With r2SCAN+rVV10, we obtain for CH$_{5}$O$_{3}$P (P2$_{1}$/c, monoclinic) an energy above hull of 0.0 meV/atom, a cohesive energy of 4.24 eV/atom and a density of 1.72 g/cm³.